First-principles data

HSE06 run on hexagonal ZrO, +3.6% shear strain between [0001] and [1-100] finished: lowest optical phonon at the zone centre (negative if imaginary) = 193.8 cm⁻¹
r2SCAN with HSE06 band edges run on half-Heusler VRuSb, point defect Va_Sb, in the growth that favours it most finished: formation energy with Fermi level at valence band top (charge +3) = 3.15 eV, formation energy with Fermi level at valence band top (charge +1) = 3.59 eV